When the rubidium beryllium phosphide RbBeP (#194) is calculated with r²SCAN, the unit cell volume is 134.7 Å³ and the number of formula units Z is 2. We ran r2SCAN+rVV10 on TiRuAl4 (Amm2) and found that its cell volume is 177.3 Å³ and its number of formula units Z is 2. We ran SevenNet-0 (machine-learned potential) on NaNbO2 (P63/mmc) and found that its cell volume V (Z = 2) is 90.23 Å³. When Ba2SrNSb (P4/mmm) is calculated with GGA-PBEsol, the unit cell volume is 152.5 Å³, the number of atoms in the cell is 5 and the volume per atom is 30.50 Å³. We ran r²SCAN on TaNbMo4P6 (Cm) and found that its unit cell volume is 357.5 Å³ and its number of formula units Z is 2. We ran rigid-ion Morse (force field) on the scandium tin oxide Sc₂Sn₂O₇ (#227) and found that its volume of the conventional unit cell (Z = 8) is 1071 Å³ and its volume per atom is 12.17 Å³. When the barium lead fluoride Ba₂₅PbF₅₄ (#44) is calculated with r²SCAN, the conventional cell volume (160 atoms) is 3189 Å³. When C54-TiSi₂ is calculated with GGA-PBEsol, the unit cell volume (Z = 8) is 331.1 Å³. When the palladium boride Pd₂B (#12) is calculated with SevenNet-0 (machine-learned potential) (remark: doubtful: it relaxed to a cell whose proportions differ from the given one's by over 8%), the volume of the unit cell is 148.5 Å³ and the number of formula units Z is 4. When the rubidium palladium gold chloride RbPdAuCl₄ (#15) is calculated with r²SCAN, the unit cell volume (56 atoms) is 1588 Å³ and the volume per atom is 28.36 Å³. We ran r2SCAN0 on hexagonal Pd₂Ge and found that its unit-cell volume is 132.4 Å³, its number of formula units Z is 3 and its volume per atom is 14.71 Å³. We ran LDA on C49 HfGe₂ and found that its unit-cell volume (12 atoms) is 203.8 Å³. We ran LAK on 2H-Si₀.₅Ge₀.₅ and found that its cell volume is 87.92 Å³, its number of atoms in the cell is 4 and its volume per atom is 21.98 Å³. When the Y-Mg-In compound YMg₂In₃ (#65) is calculated with r²SCAN, the volume of the unit cell (12 atoms) is 282.2 Å³ and the volume per atom is 23.52 Å³. When TaCoNi (Cmcm) is calculated with HSE, the volume of the unit cell is 151.8 Å³ and the number of formula units Z is 4. We ran GGA-PBE on InGa₃PBi₃ (#160) and found that its conventional cell volume (hexagonal axes, Z = 3) is 756.2 Å³. We ran r²SCAN on the Co-Ni-Ga compound Co₂Ni₂Ga (#166) and found that its cell volume (hexagonal axes, Z = 3) is 170.2 Å³. When BaSrMn2O6 (P-6m2) is calculated with r2SCAN+U, the unit-cell volume is 130.7 Å³, the number of formula units Z is 1 and the volume per atom is 13.07 Å³. When GaAlNSb (Cc) is calculated with r²SCAN, the cell volume is 286.8 Å³ and the number of atoms in the cell is 16. We ran GGA-PBEsol on HgAl4Sb4Te (R3m) and found that its cell volume V (hexagonal axes) is 907.2 Å³ and its number of atoms in the cell is 30. We ran r2SCAN+D3(BJ) on the gold sulfide AuS (#12) and found that its cell volume is 173.1 Å³, its number of formula units Z is 4 and its volume per atom is 21.63 Å³. When TiTa2Re (Fm-3m) is calculated with r²SCAN, the volume of the unit cell (16 atoms) is 266.2 Å³ and the volume per atom is 16.64 Å³. When CsInSe2 (C2/c) is calculated with r²SCAN, the unit-cell volume is 615.9 Å³ and the number of formula units Z is 4. We ran r²SCAN on the scandium nickel copper silicide ScNiCuSi₂ (#119) and found that its conventional cell volume is 140.7 Å³ and its number of atoms in the cell is 10.